Formula & Symmetry & Method & Result \\
\hline
SrSmCuS3 & Pnma & r²SCAN & bulk elastic modulus 58 GPa \\
Mg5Pd6Cu & Immm & r²SCAN & small-sphere absorption in water over the 400–700 nm range 27 μm²/μm³; small-sphere absorption in water over the 700–1350 nm range 4.5 μm²/μm³ \\